La<sub>5</sub>Pt<sub>3</sub> in #193 was studied in r²SCAN, where its states at the Fermi level equals 0.87 per eV per atom.
YPd<sub>4</sub>In<sub>2</sub>Al in #166 was studied in r²SCAN, where its states at the Fermi level equals 0.38 per eV per atom.
YMgPd<sub>5</sub>As<sub>2</sub> in #123 was studied in r²SCAN, where its states at the Fermi level equals 0.26 per eV per atom.
Ba<sub>2</sub>CaPt<sub>4</sub>Sb<sub>3</sub> in #115 was studied in r2SCAN+rVV10, where its states at the Fermi level equals 0.44 per eV per atom.
SrAu<sub>3</sub>Al<sub>2</sub> in #63 was studied in r²SCAN, where its states at the Fermi level equals 0.40 per eV per atom.
Within r²SCAN, Ba<sub>6</sub>PtAg<sub>2</sub> in #14 is found to have a states at the Fermi level of 0.77 per eV per atom.
Within r²SCAN, Sr2Ni4GeSb3 in P-4m2 is found to have a states at the Fermi level of 0.54 per eV per atom.
Within r²SCAN, Sc<sub>2</sub>ZrZnC in #123 is found to have a states at the Fermi level of 0.42 per eV per atom.
Within r²SCAN, Y2MgPd3 in P-3m1 is found to have a states at the Fermi level of 0.48 per eV per atom.
Within r²SCAN, Y<sub>3</sub>CoAl<sub>3</sub> in #12 is found to have a states at the Fermi level of 0.65 per eV per atom.
Within r²SCAN, La<sub>2</sub>Ni<sub>3</sub>Ga<sub>2</sub> in #63 is found to have a states at the Fermi level of 0.64 per eV per atom.
TbAl<sub>2</sub>Si<sub>2</sub> in #164 was studied in r²SCAN, where its states at the Fermi level equals 0.31 per eV per atom.
V<sub>4</sub>C<sub>3</sub>S in #194 was studied in r²SCAN, where its states at the Fermi level equals 0.37 per eV per atom.
Th2Al2Se in R-3m was studied in r2SCAN+rVV10, where its states at the Fermi level equals 0.40 per eV per atom.
Within r²SCAN, Zn2GeAs3 in Cc is found to have a states at the Fermi level of 0.36 per eV per atom.
Ca2Pd4AgGa3 in P-4m2 was studied in r²SCAN, where its states at the Fermi level equals 0.37 per eV per atom.
Within r²SCAN, V<sub>4</sub>Ru<sub>5</sub>Cu in #123 is found to have a states at the Fermi level of 0.64 per eV per atom.
Within r²SCAN, Y<sub>2</sub>Pt<sub>3</sub>P in #69 is found to have a states at the Fermi level of 0.29 per eV per atom.
Within r²SCAN, Dy<sub>3</sub>Ni<sub>7</sub>B<sub>2</sub> in #194 is found to have a states at the Fermi level of 0.47 per eV per atom.
La2Ir4InSb3 in P-4m2 was studied in r²SCAN, where its states at the Fermi level equals 0.60 per eV per atom.
Within r2SCAN+rVV10, SrCa<sub>2</sub>Zn<sub>2</sub>Si<sub>2</sub> in #166 is found to have a states at the Fermi level of 0.29 per eV per atom.
Zr3NiAl2N in Fd-3m was studied in r²SCAN, where its states at the Fermi level equals 0.27 per eV per atom.
Zr<sub>3</sub>SnCN in #164 was studied in r²SCAN, where its states at the Fermi level equals 0.22 per eV per atom.
Pt4AuZn in P4/mmm was studied in r²SCAN, where its states at the Fermi level equals 0.62 per eV per atom.